Task: estimate the r²SCAN+rVV10 result for InAgBaSe3 (P21/m, #11).
Answer: bulk over shear modulus 2.09, longitudinal sound speed 3.37 km/s, transverse sound speed 1.82 km/s, mean sound speed 2.03 km/s, Debye temperature 203 K and minimum lattice thermal conductivity 0.44 W/(m K)

Task: estimate the r²SCAN result for In2Ag2Ca (C2/m, #12) (remark: metallic, and in good metals electrons carry most of the heat).
Answer: bulk over shear modulus 3.54, longitudinal sound speed 3.32 km/s, transverse sound speed 1.51 km/s, mean sound speed 1.70 km/s, Debye temperature 174 K and minimum lattice thermal conductivity 0.42 W/(m K)

Task: estimate the r²SCAN+rVV10 result for C14H8AgN5 (C2/c).
Answer: bulk over shear modulus 2.53, longitudinal sound speed 4.09 km/s, transverse sound speed 2.08 km/s, mean sound speed 2.33 km/s, Debye temperature 316 K and minimum lattice thermal conductivity 0.95 W/(m K)

Task: estimate the r²SCAN result for VGaO4 (Cmcm, #63).
Answer: bulk over shear modulus 1.75, longitudinal sound speed 6.63 km/s, transverse sound speed 3.78 km/s, mean sound speed 4.20 km/s, Debye temperature 554 K and minimum lattice thermal conductivity 1.6 W/(m K)

Task: estimate the r²SCAN result for SnNi5As2 (Immm, #71) (remark: metallic, and in good metals electrons carry most of the heat).
Answer: bulk over shear modulus 2.87, longitudinal sound speed 5.22 km/s, transverse sound speed 2.54 km/s, mean sound speed 2.86 km/s, Debye temperature 358 K and minimum lattice thermal conductivity 1.0 W/(m K)

Q: What does r²SCAN give for Zn2Au2ZrSc (P-3m1, #164) (remark: metallic, and in good metals electrons carry most of the heat)?
A: The bulk over shear modulus is 2.81, the longitudinal sound speed is 4.01 km/s, the transverse sound speed is 1.97 km/s, the mean sound speed is 2.21 km/s, the Debye temperature is 253 K and the minimum lattice thermal conductivity is 0.65 W/(m K).

Task: estimate the r²SCAN result for Hf3N4 (R-3m).
Answer: bulk over shear modulus 3.12, longitudinal sound speed 5.24 km/s, transverse sound speed 2.48 km/s, mean sound speed 2.79 km/s, Debye temperature 363 K and minimum lattice thermal conductivity 1.1 W/(m K)

Q: What does r²SCAN give for Ga2AuSc (P4/mmm, #123) (remark: metallic, and in good metals electrons carry most of the heat)?
A: The bulk over shear modulus is 2.09, the longitudinal sound speed is 4.29 km/s, the transverse sound speed is 2.32 km/s, the mean sound speed is 2.59 km/s, the Debye temperature is 298 K and the minimum lattice thermal conductivity is 0.74 W/(m K).

Q: What does r²SCAN give for InAgRhMg (F-43m, #216) (remark: metallic, and in good metals electrons carry most of the heat)?
A: The bulk over shear modulus is 3.43, the longitudinal sound speed is 4.33 km/s, the transverse sound speed is 1.99 km/s, the mean sound speed is 2.24 km/s, the Debye temperature is 259 K and the minimum lattice thermal conductivity is 0.70 W/(m K).

Q: What does r²SCAN give for RhNbTa14 (Cmmm, #65) (remark: metallic, and in good metals electrons carry most of the heat)?
A: The bulk over shear modulus is 3.21, the longitudinal sound speed is 4.27 km/s, the transverse sound speed is 2.01 km/s, the mean sound speed is 2.26 km/s, the Debye temperature is 258 K and the minimum lattice thermal conductivity is 0.68 W/(m K).

Task: estimate the r²SCAN+rVV10 result for C8H20Br2N2 (P21/c, #14).
Answer: bulk over shear modulus 2.04, longitudinal sound speed 3.96 km/s, transverse sound speed 2.16 km/s, mean sound speed 2.41 km/s, Debye temperature 352 K and minimum lattice thermal conductivity 1.1 W/(m K)

Q: What does r²SCAN+rVV10 give for NiGeSe3 (C2/m, #12)?
A: The bulk over shear modulus is 1.80, the longitudinal sound speed is 3.04 km/s, the transverse sound speed is 1.72 km/s, the mean sound speed is 1.91 km/s, the Debye temperature is 199 K and the minimum lattice thermal conductivity is 0.44 W/(m K).